Br6HgScTl [P312] was studied in r²SCAN+rVV10, where its energy above the convex hull equals 50 meV per atom, its cohesive energy equals 3.02 eV atom⁻¹, its mass per unit volume equals 5.14 g/cm^3 and its E_form (SOC) equals -1.196 eV atom⁻¹.
Ba2InSe5Y [Cmc21] was studied in r²SCAN+rVV10, where its energy above the convex hull equals 0.0 meV per atom, its cohesive energy equals 4.71 eV atom⁻¹ and its mass per unit volume equals 5.42 g/cm^3.
Within r²SCAN+rVV10, Cl4Cs2F2Nb [C2/m] is found to have an energy above the convex hull of 0.0 meV per atom, a cohesive energy of 4.20 eV atom⁻¹ and a mass per unit volume of 3.50 g/cm^3.
AsBiNa2Se4 [P2/m] was studied in r²SCAN+rVV10, where its energy above the convex hull equals 49 meV per atom, its cohesive energy equals 3.04 eV atom⁻¹, its mass per unit volume equals 5.44 g/cm^3 and its E_form (SOC) equals -0.661 eV atom⁻¹.
Within r²SCAN+U+rVV10, Br8K2TlW [P-1] is found to have an energy above the convex hull of 78 meV per atom and a mass per unit volume of 4.68 g/cm^3.
Within r²SCAN, AmF7Pb [P21] is found to have an energy above the convex hull of 36 meV per atom, a cohesive energy of 4.19 eV atom⁻¹, a mass per unit volume of 6.39 g/cm^3 and an E_form (SOC) of -2.924 eV atom⁻¹.
C10H4Br4N2 [P-1] was studied in r²SCAN+rVV10, where its energy above the convex hull equals 313 meV per atom, its cohesive energy equals 4.97 eV atom⁻¹ and its mass per unit volume equals 2.58 g/cm^3.
RbZrVF7 [Cmcm] was studied in r²SCAN+U, where its energy above the convex hull equals 23 meV per atom and its mass per unit volume equals 3.94 g/cm^3.
Within r²SCAN, ClO3ScSr2 [P4/nmm] is found to have an energy above the convex hull of 0.0 meV per atom, a cohesive energy of 5.82 eV atom⁻¹ and a mass per unit volume of 4.29 g/cm^3.
Measurements on Ca5(HAsO4)2(AsO4)2·4H2O (C2/c) find a density of 3.04 g/cm³ (sainfeldite). Ca5(HAsO4)2(AsO4)2·4H2O [C2/c] was studied in r²SCAN, where its energy above the convex hull equals 0.0 meV per atom, its cohesive energy equals 4.50 eV atom⁻¹ and its mass per unit volume equals 2.99 g/cm^3.
RbNaIrCl6 [P312] was studied in r²SCAN+rVV10, where its energy above the convex hull equals 82 meV per atom, its cohesive energy equals 3.29 eV atom⁻¹, its mass per unit volume equals 3.18 g/cm^3, its E_form (SOC) equals -1.373 eV atom⁻¹ and its E_coh with spin-orbit coupling equals 3.20 eV atom⁻¹.
O12Pu2Rb5 [P-1] was studied in r²SCAN, where its energy above the convex hull equals 67 meV per atom, its cohesive energy equals 4.23 eV atom⁻¹, its mass per unit volume equals 4.39 g/cm^3 and its E_form (SOC) equals -1.948 eV atom⁻¹.
Within r²SCAN+rVV10, Cs2Li2SnI6 [C2/m] is found to have an energy above the convex hull of 75 meV per atom, a cohesive energy of 2.78 eV atom⁻¹, a mass per unit volume of 3.97 g/cm^3 and an E_form (SOC) of -1.219 eV atom⁻¹.
Within r²SCAN+rVV10, BaPdThTe3 [Cmcm] is found to have an energy above the convex hull of 0.0 meV per atom, a cohesive energy of 4.92 eV atom⁻¹, a mass per unit volume of 7.48 g/cm^3 and an E_form (SOC) of -1.486 eV atom⁻¹.
Within r²SCAN, CsF6MgNp [Imma] is found to have an energy above the convex hull of 68 meV per atom, a cohesive energy of 5.09 eV atom⁻¹, a mass per unit volume of 5.52 g/cm^3 and an E_form (SOC) of -3.722 eV atom⁻¹.
LaPm2Rb3S6 [C2/m] was studied in r²SCAN+rVV10 (remark: 4f levels left out), where its energy above the convex hull equals 1 meV per atom and its mass per unit volume equals 4.16 g/cm^3.
Within r²SCAN+rVV10, AgBiP2S6 [P-1] is found to have an energy above the convex hull of 0.0 meV per atom, a cohesive energy of 3.48 eV atom⁻¹, a mass per unit volume of 4.33 g/cm^3 and an E_form (SOC) of -0.320 eV atom⁻¹.
Within r²SCAN, CdF10Sr4 [I4/m] is found to have an energy above the convex hull of 14 meV per atom, a cohesive energy of 5.01 eV atom⁻¹ and a mass per unit volume of 4.66 g/cm^3.
Within r²SCAN, Ca2NiSr [C2/m] is found to have an energy above the convex hull of 61 meV per atom, a cohesive energy of 2.66 eV atom⁻¹ and a mass per unit volume of 2.77 g/cm^3.
Within r²SCAN, Bi4Na2O7 [C2/c] is found to have an energy above the convex hull of 0.0 meV per atom, a cohesive energy of 3.80 eV atom⁻¹, a mass per unit volume of 6.60 g/cm^3 and an E_form (SOC) of -1.288 eV atom⁻¹.
Br2Hg3Po2 [I213] was studied in r²SCAN+rVV10, where its energy above the convex hull equals 0.0 meV per atom, its cohesive energy equals 1.79 eV atom⁻¹, its mass per unit volume equals 8.67 g/cm^3 and its E_form (SOC) equals -0.314 eV atom⁻¹.
Within r²SCAN+rVV10, Cs2CaCl4 [I4/mmm] is found to have an energy above the convex hull of 7 meV per atom, a cohesive energy of 3.87 eV atom⁻¹ and a mass per unit volume of 3.05 g/cm^3.
RbBaInBr6 [P-31c] was studied in r²SCAN+rVV10, where its energy above the convex hull equals 79 meV per atom, its cohesive energy equals 3.31 eV atom⁻¹ and its mass per unit volume equals 3.88 g/cm^3.
Within r²SCAN+U, β-AgCuO4P is found to have an energy above the convex hull of 5 meV per atom and a mass per unit volume of 5.24 g/cm^3.
Within r²SCAN, B2O6PoSr [R-3] is found to have an energy above the convex hull of 20 meV per atom, a cohesive energy of 5.69 eV atom⁻¹, a mass per unit volume of 5.21 g/cm^3 and an E_form (SOC) of -2.279 eV atom⁻¹.
When INdS (R-3m) is measured, the density is 5.01 g/cm³ (rhombohedral, X-ray density). Within r²SCAN+rVV10, INdS [R-3m] (remark: 4f levels left out) is found to have an energy above the convex hull of 0.0 meV per atom, a mass per unit volume of 4.97 g/cm^3 and an E_form (SOC) of -2.071 eV atom⁻¹.
Within r²SCAN+U, O7Si2TiY [C2] is found to have an energy above the convex hull of 0.0 meV per atom and a mass per unit volume of 3.88 g/cm^3.
Measurements on Al2Mg3O12Si3 (Ia-3d) find a density of 3.56 g/cm³ (pyrope, synthetic). Within r²SCAN, pyrope garnet Al2Mg3O12Si3 is found to have an energy above the convex hull of 17 meV per atom, a cohesive energy of 6.13 eV atom⁻¹ and a mass per unit volume of 3.57 g/cm^3.
N2STe2Y4 [C2/m] was studied in r²SCAN, where its energy above the convex hull equals 2 meV per atom, its cohesive energy equals 5.69 eV atom⁻¹, its mass per unit volume equals 5.10 g/cm^3 and its E_form (SOC) equals -1.955 eV atom⁻¹.
Within r²SCAN+rVV10, Ba2S6TaY [Fm-3m] is found to have an energy above the convex hull of 76 meV per atom, a cohesive energy of 5.56 eV atom⁻¹, a mass per unit volume of 4.79 g/cm^3 and an E_form (SOC) of -1.995 eV atom⁻¹.
Na5PuO5 [C2/m] was studied in r²SCAN, where its energy above the convex hull equals 0.0 meV per atom, its cohesive energy equals 4.23 eV atom⁻¹, its mass per unit volume equals 4.72 g/cm^3 and its E_form (SOC) equals -2.184 eV atom⁻¹.
Within r²SCAN+U, NaMoO(PO4) [C2/c] is found to have an energy above the convex hull of 0.0 meV per atom and a mass per unit volume of 4.00 g/cm^3.